First-principles data

CoNi3 (space group P4/nmm)
functional: PBEsol+DMFT
Sommerfeld coefficient γ: 60.20 mJ/(mol K²)

K3Sc2PaSe6 (space group C2/m)
functional: r²SCAN+rVV10
energy above hull (E_hull): 23 meV per atom
crystal binding energy relative to isolated atoms: 4.62 eV per atom
N(EF): 0.52 per eV per atom
unrenormalized Sommerfeld coefficient γ0: 14.8 mJ/(mol K²)
ρ: 4.68 g/cm3
ΔHf (incl. SOC): -1.765 eV per atom

Mn8Si (space group Fmm2)
functional: r²SCAN
energy above hull (E_hull): 52 meV per atom
crystal binding energy relative to isolated atoms: 3.46 eV per atom
N(EF): 0.65 per eV per atom
unrenormalized Sommerfeld coefficient γ0: 13.77 mJ/(mol K²)
ρ: 6.39 g/cm3

Mn6CN2 (space group P-31m)
functional: PBEsol+DMFT
Sommerfeld coefficient γ: 135.18 mJ/(mol K²)